DFT results

formula  space group  theory  result
Pb2 Se3 Sn1 Sr1 Te1  Pmmm  r2SCAN+rVV10  volume of the conventional unit cell (8 atoms) 242.8 Å³
Ge1 Si5  P2/c  Tersoff (force field)  volume of the conventional unit cell 245.2 Å³; number of atoms in the cell 12; volume per atom 20.44 Å³
Cr4 N7 Si2  P-3m1  DFT (r2SCAN)  volume of the conventional unit cell 124.3 Å³; number of atoms in the cell 13
caesium lead chloride  I4/mcm  SG4  volume of the conventional unit cell (Z = 4) 700.1 Å³
Ni3 S1 Se1 Tl2  R3m  DFT (PBEsol)  volume of the conventional unit cell (hexagonal axes, 21 atoms) 358.7 Å³
MoO3·2H2O  P2_1  r2SCAN+rVV10  volume of the conventional unit cell 186.8 Å³; number of formula units Z 2
Cr2CoGa  P42/mmc  DFT (r2SCAN)  volume of the conventional unit cell 103.9 Å³; number of atoms in the cell 8
Al8 Co3 Ni1  Pm-3m  DFT (r2SCAN)  volume of the conventional unit cell 177.6 Å³; number of atoms in the cell 12